DFT results

Calculations on AlBO<sub>3</sub> (C2/c, no. 15) with DFT-r2SCAN yield a mass density of 3.55 g/cm3 and a cohesive energy (E<sub>coh</sub>) of 6.56 eV per atom. Calculations on TiAlScO<sub>5</sub> (Cmc2<sub>1</sub>, no. 36) with DFT-r2SCAN yield a mass density of 3.68 g/cm3, an energy relative to competing phases of 34 meV per atom and a cohesive energy (E<sub>coh</sub>) of 6.77 eV per atom. With DFT-PBEsol, we obtain for AuLuSSe (C2/m, no. 12) a mass density of 8.810 g/cm3, an average nearest-neighbour interatomic distance of 2.545 Å, a lattice parameter a of 14.46 Å, a lattice parameter b of 4.014 Å, a lattice parameter c of 6.870 Å and a lattice angle β of the conventional cell of 114.1 deg. Calculations on NiSnB<sub>2</sub>O<sub>6</sub> (R-3, no. 148) with DFT-r2SCAN yield a mass density of 5.19 g/cm3, an energy relative to competing phases of -28 meV per atom and a cohesive energy (E<sub>coh</sub>) of 5.81 eV per atom. With r2SCAN+rVV10, we obtain for Nb<sub>2</sub>LaRbO<sub>7</sub> (Imma, no. 74) a mass density of 5.24 g/cm3, an energy relative to competing phases of 9 meV per atom and a cohesive energy (E<sub>coh</sub>) of 6.64 eV per atom. Calculations on La<sub>2</sub>BaO<sub>2</sub> (P3m1, no. 156) with DFT-r2SCAN yield a mass density of 6.14 g/cm3, a cohesive energy (E<sub>coh</sub>) of 5.40 eV per atom and a DOS(E<sub>F</sub>) of 0.30 per eV per atom. With r2SCAN+rVV10, we obtain for a-As<sub>23</sub>Te<sub>77</sub> (remark: a learned potential made the glass) a ρ of 5.533 g/cm3, a mean number of nearest neighbours of 2.36, a bond length (mean) of 2.732 Å and an energy of formation of 0.122 eV per atom. Calculations on WScB<sub>4</sub> (Cmmm, no. 65) with DFT-r2SCAN yield a mass density of 7.60 g/cm3, an energy relative to competing phases of 127 meV per atom, a cohesive energy (E<sub>coh</sub>) of 6.73 eV per atom and a DOS(E<sub>F</sub>) of 0.07 per eV per atom. With optB86b-vdW, we obtain for LiHf3Te6 (P-3m1) a mass density of 7.86 g/cm3, an energy relative to competing phases of 11 meV per atom and a DOS(E<sub>F</sub>) of 0.33 per eV per atom. Calculations on SrW3 (P-3m1) with DFT-r2SCAN yield a mass density of 9.88 g/cm3, an energy relative to competing phases of 51 meV per atom and a DOS(E<sub>F</sub>) of 0.43 per eV per atom. Calculations on Ag<sub>3</sub>AsSe<sub>4</sub> (Pmn2<sub>1</sub>, no. 31) with r2SCAN+rVV10 yield a mass density of 6.03 g/cm3. With r2SCAN+D3(BJ), we obtain for PSe2 (R-3m) a mass density of 4.922 g/cm3, an average nearest-neighbour interatomic distance of 2.483 Å, a lattice parameter a of 3.462 Å, a lattice parameter c of 36.84 Å and an average of the 6 shortest interatomic distances from the P site of 2.483 Å. Calculations on Sr<sub>4</sub>LiB<sub>3</sub>P<sub>6</sub> (Im-3m, no. 229) with DFT-r2SCAN yield a mass density of 2.74 g/cm3, an energy relative to competing phases of 175 meV per atom and a cohesive energy (E<sub>coh</sub>) of 4.17 eV per atom. With DFT-PBEsol, we obtain for Zn2SiO4 (I4/mmm) a mass density of 5.715 g/cm3, an average nearest-neighbour interatomic distance of 1.803 Å, a lattice parameter a of 3.490 Å, a lattice parameter c of 10.63 Å and an average of the 9 shortest interatomic distances from the Zn site of 2.370 Å. Experiment gives Zn2SiO4 (willemite, R-3) a density of 4 g/cm³ (specific gravity of mineral). Calculations on CaSrSi (Pnma, no. 62) with r2SCAN+rVV10 yield a mass density of 2.88 g/cm3, an energy relative to competing phases of -20 meV per atom and a cohesive energy (E<sub>coh</sub>) of 3.55 eV per atom. With r2SCAN+U, we obtain for CaMnSeO4 (P4/mmm) a mass density of 3.33 g/cm3 and an energy relative to competing phases of 391 meV per atom. With r2SCAN+rVV10, we obtain for Ba<sub>2</sub>OTe (P4/nmm, no. 129) a mass density of 4.83 g/cm3, an energy relative to competing phases of 257 meV per atom and a cohesive energy (E<sub>coh</sub>) of 4.71 eV per atom. Calculations on amorphous Hf67Zr25Zn8 oxide with r2SCAN+rVV10 (remark: a learned potential made the glass) yield a ρ of 8.15 g/cm3. Calculations on TiFeAsSe<sub>2</sub> (P2<sub>1</sub>/m, no. 11) with r2SCAN+rVV10 yield a mass density of 6.10 g/cm3, an energy relative to competing phases of 44 meV per atom, a cohesive energy (E<sub>coh</sub>) of 4.45 eV per atom and a DOS(E<sub>F</sub>) of 0.27 per eV per atom. With DFT-r2SCAN, we obtain for Ir<sub>2</sub>Ag<sub>2</sub>O<sub>5</sub> (R-3m, no. 166) a mass density of 9.75 g/cm3, an energy relative to competing phases of 252 meV per atom, a cohesive energy (E<sub>coh</sub>) of 4.23 eV per atom and a DOS(E<sub>F</sub>) of 0.47 per eV per atom. Calculations on ZnCo<sub>2</sub>Zr<sub>3</sub> (P4/mmm, no. 123) with DFT-r2SCAN yield a mass density of 7.37 g/cm3, an energy relative to competing phases of 10 meV per atom, a cohesive energy (E<sub>coh</sub>) of 4.96 eV per atom and a DOS(E<sub>F</sub>) of 0.43 per eV per atom. Calculations on CrMo<sub>3</sub>W<sub>4</sub> (P4/mmm, no. 123) with DFT-r2SCAN yield a mass density of 14.6 g/cm3. With DFT-r2SCAN, we obtain for Cu<sub>3</sub>Ca<sub>2</sub>O<sub>5</sub> (Immm, no. 71) a mass density of 5.20 g/cm3. With DFT-r2SCAN, we obtain for Sc<sub>3</sub>Se<sub>4</sub> (R-3m, no. 166) a mass density of 4.52 g/cm3, an energy relative to competing phases of 99 meV per atom, a cohesive energy (E<sub>coh</sub>) of 5.04 eV per atom and a DOS(E<sub>F</sub>) of 0.31 per eV per atom.